Simulation summary

Q: What does r²SCAN give for Ba6PdTi2O11 [Immm] (gap: HSE06, wavelength: 589, thickness: 500)?
A: The calculated Kane energy parameter of the lowest vertical band-to-band transition is 0.00 eV.